First-principles data

crystal	space group	system	functional	remark	result
Sc4Ru2GaSn	R-3m	-	r2SCAN	-	C<sub>abs</sub>/V of a small sphere in water (400–700 nm) 13 μm²/μm³; C<sub>abs</sub>/V of a small sphere in water (700–1350 nm) 7.4 μm²/μm³
SnSrS<sub>2</sub> (010)	#8	slab thickness = 5.9 Å	LDA	-	valence band maximum below the vacuum level 4.19 eV
LaYNi2Ge4	Amm2	-	r2SCAN	-	shortest Ni–Ge distance 2.28 angstrom; shortest Y–Ge distance 3.13 angstrom; shortest La–Ge distance 3.18 angstrom
NiTh<sub>2</sub>B<sub>10</sub>	#55	-	r2SCAN	-	unscreened Drude plasma energy 4.10 eV; lowest principal unscreened plasma frequency 3.56 eV; lowest plasmon energy 18.08 eV; −Re(ε)/Im(ε) at a wavelength of 633 nm 0.16; α<sub>s</sub> (opaque sample) 50 %; daylight transmittance of a 10 nm film 47 %
CdUO<sub>8</sub>Te<sub>2</sub>	#12	-	r2SCAN+rVV10 shifted to the HSE06 gap	-	589 nm refractive index along an indicatrix axis inclined at 53° to a 1.95; n<sub>b</sub>(589 nm) 2.04; index of refraction at 589 nm for light polarized 32° from the c-axis 2.15
Sr3Ga2P4	C2/c	Si on Ga's site	DD-RSH-CAM	-	ε(+/0) − E<sub>v</sub> 1.65 eV; E<sub>c</sub> − ε(+/0) 0.29 eV; ε(0/−) − E<sub>v</sub> 1.72 eV; E<sub>c</sub> − ε(0/−) 0.22 eV
Pd<sub>2</sub>YSi<sub>2</sub>	-	(100)-oriented film, ~8 Å thick, outermost Pd replaced by Ni	HSEsol	doubtful	near-Fermi-level density of states (DOS, window half-width ≈ 0.2 eV) 0.435 states/eV per atom
C4Cl3CoO4Pb	R3	on the lattice of C4Cl3CoO4Sn	LDA+U	-	theoretical minimum direct energy gap 1.796 eV
Cu<sub>2</sub>AgSbTe<sub>4</sub>	#121	-	rev-vdW-DF2	-	heat of formation 0.04 eV atom⁻¹
Pd<sub>2</sub>BiLiO<sub>4</sub>	#129	temperature: 300 K	r2SCAN	-	median mean free path of heat-carrying phonons 110 nm; median heat-carrier speed 1.8 km s⁻¹; median phonon lifetime (heat-carrying modes) 49 ps
ZnSc<sub>3</sub>	#74	-	r2SCAN	-	volume 21.4 Å³/atom
AlZn<sub>4</sub>La<sub>2</sub>Si<sub>3</sub>	#115	-	r2SCAN	-	ε<sub>2</sub>^inter(0.5 eV) 43; ε<sub>2</sub>^inter(0.75 eV) 44; ε<sub>2</sub>^inter(1 eV) 39; ε<sub>2</sub>^inter(1.25 eV) 32; ε<sub>2</sub>^inter(1.5 eV) 25; ε<sub>2</sub>^inter(2 eV) 24